Calculated properties

r2SCAN meta-GGA run on half-Heusler NbCoGe finished: unit cell volume = 182.3 Å³, number of formula units Z = 4, volume per atom = 15.19 Å³
OFR2 run on CaPdCu4 (F-43m) finished: volume of the unit cell = 340.8 Å³, number of formula units Z = 4, volume per atom = 14.20 Å³
MACE-MPA-0 (machine-learned potential) run on Sc3PdO (I4/mcm, No. 140) finished: unit-cell volume (20 atoms) = 333.5 Å³, volume per atom = 16.68 Å³
r2SCAN meta-GGA run on RaHg2F8 (I422) finished: volume of the unit cell = 416.9 Å³, number of atoms in the cell = 22
PET-OMAD-S (machine-learned potential) run on InCuS2 (P3m1) finished: conventional cell volume (Z = 1) = 75.51 Å³
HSE06 hybrid DFT run on IrPtAl2 (Cmme, No. 67) finished: volume of the conventional unit cell (Z = 4) = 226.4 Å³
PET-MAD-S 1.6+D3(BJ) (machine-learned potential) run on CdHg3Se2Te2 (Cmm2, No. 35) finished: volume of the conventional unit cell (16 atoms) = 509.3 Å³
HSE06 hybrid DFT run on Sr2Zn2In2Al3Ga (C2) finished: conventional cell volume (20 atoms) = 456.1 Å³, volume per atom = 22.81 Å³
r2SCAN meta-GGA run on Rh2NbGe (I4/mmm, No. 139) finished: unit cell volume (Z = 2) = 117.9 Å³
r2SCAN meta-GGA run on Ir2ZnAl (P4/mmm) finished: cell volume V = 53.80 Å³, number of atoms in the cell = 4, volume per atom = 13.45 Å³
r2SCAN meta-GGA run on Rb4SeTe (P4/mmm) finished: cell volume = 286.4 Å³, number of formula units Z = 1, volume per atom = 47.74 Å³
r2SCAN meta-GGA run on Nb16Al7C8P (P-6m2, No. 187) finished: unit-cell volume = 461.1 Å³, number of formula units Z = 1, volume per atom = 14.41 Å³
vdW-DF3-opt2 run on ordered InP0.875As0.125 (F-43m, No. 216) finished: cell volume V = 1677 Å³, number of atoms in the cell = 64
MACE-MPA-0 (machine-learned potential) run on HfRuV2S8 (P2/m, No. 10) finished: conventional cell volume = 212.5 Å³, number of formula units Z = 1
r2SCAN+U+rVV10 run on K2Cu2MnBr6 (C2/m, No. 12) finished: unit-cell volume = 622.8 Å³, number of atoms in the cell = 22
DFT (PBEsol) run on BaScRhO6 (P-31c) finished: unit cell volume (18 atoms) = 275.5 Å³
r2SCAN+rVV10 run on TlCdPaBr6 (P-31c, No. 163) finished: cell volume V = 639.7 Å³, number of atoms in the cell = 18
WC run on Cs2KZrOBr5 (I4mm) finished: cell volume V (Z = 2) = 691.1 Å³, volume per atom = 34.55 Å³
r2SCAN+rVV10 run on CsAsPo2 (R-3m, No. 166) finished: unit cell volume (hexagonal axes, Z = 3) = 454.0 Å³
PET-MAD-S 1.6 (machine-learned potential) run on Sr2NbTiO6 (P4/mmm, No. 123) finished: unit cell volume (Z = 1) = 125.9 Å³, volume per atom = 12.59 Å³
SevenNet-0 (machine-learned potential) run on MgMnS2 (R3m, No. 160) (remark: not the ground state) finished: unit cell volume (hexagonal axes) = 270.9 Å³, number of atoms in the cell = 12
r2SCAN+rVV10 run on LiMo2O6 (R3, No. 146) finished: cell volume (hexagonal axes, Z = 3) = 300.2 Å³
DFT (PBEsol) run on TaNb2N3 (P-6m2, No. 187) finished: cell volume V = 63.89 Å³, number of atoms in the cell = 6
r2SCAN meta-GGA run on RhNbO4 (Cmm2, No. 35) finished: conventional cell volume (Z = 6) = 402.8 Å³, volume per atom = 11.19 Å³